Q: What does r2SCAN+rVV10 give for the (010) surface of CsPO2S (space group P-1) (ending in S over Cs)?
A: The surface energy is 0.18 J/m².

Q: What does HSE06 with spin–orbit coupling give for CaSe6Sn5 (space group C2/m)?
A: The undoped conductivity over relaxation time (third, 300 K) is 0.00063 ×10¹⁸ per Ω m s, the undoped conductivity over relaxation time (third, 600 K) is 0.076 ×10¹⁸ per Ω m s and the undoped conductivity over relaxation time (third, 900 K) is 0.57 ×10¹⁸ per Ω m s.

Task: estimate the r²SCAN result for MnRu (space group Pm-3m).
Answer: permittivity at 633 nm (ε1) 2.1 and permittivity at 633 nm (ε2) 25

Q: What does PBEsol+DMFT give for Mn8Ge (space group I4/mmm)?
A: The largest lasting moment of a d shell in the paramagnet is 0.576 μB, the largest instantaneous moment of a d shell is 2.115 μB and the mass enhancement of the quasiparticles is 1.741.

Task: estimate the HSE06 with spin–orbit coupling result for electrons in Rb2Se3 (space group Cmc21).
Answer: Seebeck coefficient at 900 K (doping 1e+18 per cm³) -606 μV/K, Seebeck coefficient at 900 K (doping 1e+19 per cm³) -408 μV/K, Seebeck coefficient at 900 K (doping 1e+20 per cm³) -216 μV/K and Seebeck coefficient at 900 K (doping 1e+21 per cm³) -56 μV/K

Task: estimate the HSE06 result for Au2S (space group Pn-3m).
Answer: electronic permittivity 6.14, refractive index 2.48, birefringence 0.000, reflectance below the gap 0.181 and electronic polarisability 11.1 Å³ per formula unit

Task: estimate the GGA-PBEsol result for Sr4ZnAu (space group P4/mmm).
Answer: lowest optical phonon at the zone centre (negative if imaginary) 28.34 cm⁻¹

Q: What does r²SCAN give for TaV4W (space group F-43m)?
A: The calculated band gap with spin-orbit coupling is 0.00 eV.